SrAl$_{2}$Se$_{4}$ (Cccm, no. 66) was studied in r2SCAN meta-GGA, where its volume of the conventional unit cell (28 atoms) equals 759.1 Å³ and its volume per atom equals 27.11 Å³. HfSnO$_{4}$ (P2$_{1}$/c, no. 14) was studied in PET-OMat-S (machine-learned potential), where its conventional cell volume equals 152.2 Å³, its number of formula units Z equals 2 and its volume per atom equals 12.68 Å³. Fe$_{2}$Co (Cmme, no. 67) was studied in MEAM (force field), where its conventional cell volume (Z = 4) equals 138.0 Å³. SnPt$_{2}$Se$_{6}$ (P$\bar{3}$m1, no. 164) was studied in PBE+D3(BJ), where its unit cell volume (9 atoms) equals 194.7 Å³. InGaTe$_{3}$ (Cm, no. 8) was studied in r2SCAN+rVV10, where its unit cell volume equals 335.8 Å³, its number of atoms in the cell equals 10 and its volume per atom equals 33.58 Å³. Within r2SCAN meta-GGA, Pt$_{2}$CuAl (P4/mmm, no. 123) is found to have a volume of the unit cell (Z = 1) of 55.00 Å³ and a volume per atom of 13.75 Å³. CoNiAl$_{2}$ (P4/mmm, no. 123) was studied in GAM, where its volume of the conventional unit cell (4 atoms) equals 47.19 Å³ and its volume per atom equals 11.80 Å³. WSe2 (P3m1) was studied in DFT (PBE), where its volume of the conventional unit cell (Z = 4) equals 298.2 Å³. Within r2SCAN+rVV10, K$_{2}$ZrTeSe$_{2}$ (Cmcm, no. 63) is found to have a unit cell volume (24 atoms) of 796.6 Å³ and a volume per atom of 33.19 Å³. RbLiPtF6 (P-31m) was studied in r2SCAN meta-GGA, where its unit cell volume equals 269.9 Å³, its number of atoms in the cell equals 18 and its volume per atom equals 15.00 Å³. AgScSe$_{2}$ (P2$_{1}$2$_{1}$2$_{1}$, no. 19) was studied in r2SCAN+rVV10, where its unit cell volume equals 351.2 Å³ and its number of formula units Z equals 4. LiAuAl2S4 (I-4) was studied in r2SCAN meta-GGA, where its conventional cell volume equals 324.1 Å³ and its number of atoms in the cell equals 16. Gd2Zn2In (P4/mbm) was studied in HSE06 hybrid DFT, where its unit cell volume (Z = 2) equals 236.2 Å³. Within CHGNet 0.3.0 (machine-learned potential), Sc4ZrFe5 (P4/mmm) is found to have a cell volume V (10 atoms) of 154.3 Å³. Hf$_{2}$(CN$_{2}$)N$_{2}$ (C2/m, no. 12) was studied in r2SCAN+rVV10, where its cell volume equals 204.1 Å³, its number of formula units Z equals 2 and its volume per atom equals 14.58 Å³. Within r2SCAN+rVV10, RbBaUSe$_{4}$ (I4mm, no. 107) is found to have a conventional cell volume (14 atoms) of 483.0 Å³ and a volume per atom of 34.50 Å³. rock salt thorium mononitride was studied in vdW-DF2, where its unit-cell volume equals 148.2 Å³ and its number of atoms in the cell equals 8. Within r2SCAN+rVV10, CaCoO2 (Cmmm) is found to have a volume of the conventional unit cell (Z = 4) of 188.1 Å³. CaSO4 (P6422) was studied in r2SCAN meta-GGA, where its cell volume V equals 265.5 Å³ and its number of atoms in the cell equals 18. GeTe (R-3m) was studied in vdW-DF-cx, where its unit cell volume (hexagonal axes) equals 328.8 Å³ and its number of formula units Z equals 6. Within mBEEF, MgTi3N (Pm-3m) is found to have a unit cell volume of 72.20 Å³ and a number of formula units Z of 1. Within DFT (PBEsol), LaPt$_{2}$Al$_{2}$ (P4/nmm, no. 129) is found to have a unit cell volume (Z = 2) of 190.9 Å³ and a volume per atom of 19.09 Å³. Ta$_{4}$MnP (P4/mcc, no. 124) was studied in MACE-MPA-0 (machine-learned potential), where its unit cell volume equals 190.3 Å³ and its number of atoms in the cell equals 12. Sc$_{2}$YN$_{3}$ (Immm, no. 71) was studied in MACE-MPA-0 (machine-learned potential), where its unit-cell volume equals 152.4 Å³ and its number of atoms in the cell equals 12.